Task: estimate the r2SCAN+rVV10 result for glassy Al–Ta–Hf–O (23.8 at.% Al, 7.6 at.% Ta, 4.7 at.% Hf and 64 at.% O) (remark: a learned potential made the glass).
Answer: Cahill-Pohl minimum thermal conductivity at 300 K 1.2 W/(m K), Cahill-Pohl minimum thermal conductivity at high temperature 1.4 W/(m K), longitudinal speed of sound 6.02 km/s and transverse speed of sound 3.23 km/s

Q: What does r²SCAN give for TaVMo₃ (Cmcm, orthorhombic)?
A: The quadrupole coupling size (V) is 1.03 MHz and the highest NQR line (V) is 0.220 MHz.